Simulation summary

Al2 Ca1 Te4 (Cccm, #66)
functional: r²SCAN
cell volume V (28 atoms): 902.0 Å³

zinc-blende SnC
functional: GGA-PBE
conventional cell volume (8 atoms): 134.9 Å³

ordered Ga$_{0.5}$Al$_{0.5}$Cl$_{2}$ (I4$_{1}$/a, #88)
functional: r2SCAN+rVV10
unit cell volume: 622.3 Å³
number of atoms in the cell: 24

K3Fe2Cl9 (C2)
functional: r2SCAN+U
volume of the conventional unit cell (Z = 2): 726.3 Å³
volume per atom: 25.94 Å³

N2 Nb1 Ta1 (P$\bar{6}$m2, #187)
functional: GGA-PBE
conventional cell volume: 42.89 Å³
number of formula units Z: 1

Ga4 O8 Si1 (C2/m, #12)
functional: r²SCAN
volume of the unit cell: 271.7 Å³
number of atoms in the cell: 26
volume per atom: 10.45 Å³

Ge4 Ni2 Zr3 (C2/m, #12)
functional: PET-OMat-S (machine-learned potential)
unit cell volume: 300.9 Å³
number of atoms in the cell: 18

K4 Nb2 S11 (Pca2$_{1}$, #29)
functional: r²SCAN
unit cell volume: 1799 Å³
number of formula units Z: 4